First-principles data

compound & symmetry & functional & conventional cell volume [Å³] & number of atoms in the cell \\
\hline
W2Cr7Os3C8 & P-6m2 & r2SCAN & 194.6 & 20 \\